trigonal PtMnMgO₆ [P3̄1c] by HSE06 => calculated band gap 0.00 eV
Sc5CoPd2 [Pbam] by r²SCAN => calculated band gap 0.00 eV
Sr2CaMg [P4mm] by r²SCAN => calculated band gap 0.00 eV
monoclinic GeSiO₄ [Cc] by HLE16 => calculated band gap 5.60 eV